Simulation summary

Calculations on a B atom occupying a Si lattice site in silicon(IV) sulfide (space group P2<sub>1</sub>/c) with r2SCAN+rVV10 with HSE06 band edges yield a zero-phonon line energy E<sub>ZPL</sub> for capture of an electron by the defect with charge 0 of 2.60 eV, a lattice reorganization energy λ (e⁻ capture, initial q = 0) of 0.59 eV, a mean energy of the phonons coupled to electron capture by a center of charge 0 of 50 meV, a lower bound on the HR factor for electron capture at charge 0 of 11.9, a classical barrier height E<sub>b</sub> for radiationless electron capture at defect charge 0 of 1.69 eV and an emission peak energy for radiative electron capture in charge state 0 of 2.00 eV.